Simulation summary

Ba2PbO4 in Pbam; r²SCAN; volume of the unit cell (14 atoms): 250.7 Å³
Na2CO3 in C2/m; GGA-PBEsol; unit cell volume: 274.6 Å³; number of atoms in the cell: 24; volume per atom: 11.44 Å³
Mg2AlGaAs2O2 in #7; GGA-PBEsol; cell volume: 266.6 Å³; number of formula units Z: 2
BaAgAuBi2 in P21/m; r2SCAN+rVV10; unit-cell volume: 285.3 Å³; number of formula units Z: 2
TaP in I41md; PET-OMat-S (machine-learned potential); unit-cell volume (8 atoms): 127.5 Å³
Cr5B2P in #140; GGA-PBEsol; cell volume V (32 atoms): 307.2 Å³
Pt2CuAl in P4/mmm; LDA; unit cell volume (Z = 1): 53.04 Å³; volume per atom: 13.26 Å³
intermetallic Hf2OsAl in #225; r²SCAN; unit-cell volume (16 atoms): 284.6 Å³